crystal & symmetry & theory & result \\
\hline
lanthanum nickel copper boride La2Ni4CuB4 & C2/m & DFT-r2SCAN & elastic constant (C46) -4.6 GPa \\
intermetallic Ir4PtAl5 & P4/mmm & DFT-r2SCAN & plasma frequency 4.74 eV; rms Fermi velocity 8.38 ×10⁵ m/s; resistivity times mean free path 21.4 ×10⁻¹⁶ Ω m²; lowest plasma frequency 4.27 eV; highest plasma frequency 5.57 eV; resistivity times mean free path along best axis 16.6 ×10⁻¹⁶ Ω m² \\